tetragonal TiAlC2 (P4/mmm, no. 123) by r2SCAN → formation energy -0.2 eV per atom
rhombohedral Sc2NF3 (R-3m, no. 166) by r2SCAN → formation energy -3.3 eV per atom
kyawthuite (BiSbO4) (C2/c, no. 15) by r²SCAN, corrected for spin-orbit coupling → formation energy -1.4 eV per atom
tetragonal Ca6CTeCl6 (P4/mmm, no. 123) by MS-B86bl → formation energy -1.7 eV per atom
triclinic CsTlAg2Br3Cl (P1, no. 1) by r²SCAN+SOC → formation energy -1.0 eV per atom
VZn3 (Pm-3m) by PBEsol → formation energy -0.1 eV per atom
Y1.5Gd0.5BiO2 (I4/mmm, no. 139), random substitutional alloy by r2SCAN → formation energy -2.9 eV per atom
orthorhombic VFe2Ni5 (Fmm2, no. 42) by r2SCAN → formation energy -0.1 eV per atom
monoclinic Ba2SrAu3O6 (C2/m, no. 12) by SevenNet-0 (machine-learned potential) → formation energy -1.5 eV per atom
rhombohedral La2AsP (R-3m, no. 166) by r²SCAN+rVV10 → formation energy -1.8 eV per atom
Au2LiZn4 (R-3m) by LDA (remark: doubtful: it includes the strain energy of another functional's geometry) → formation energy -0.2 eV per atom
monoclinic NiRh6Pd (C2/m, no. 12) by r2SCAN → formation energy 0.1 eV per atom
C26H32N10NiS2 (P-1) by r²SCAN+rVV10 → formation energy 0.0 eV per atom
monoclinic Y4AuAsSe2 (P2/m, no. 10) by SevenNet-l3i5 (machine-learned potential) → formation energy -1.5 eV per atom
orthorhombic Ba6SnGeO2 (Pmma, no. 51), superlattice period 2 + 2 by r2SCAN → formation energy -1.6 eV per atom
YGaSi2 (P4/mmm) by TM (remark: doubtful: it includes the strain energy of another functional's geometry) → formation energy -0.4 eV per atom